DFT results

[r2SCAN+rVV10] trigonal SrMg2Bi2(0001) on monoclinic NdS2(100): ideal work of separation = 0.85 J m-2, shortest nearest-neighbour distance across the interface = 2.48 Å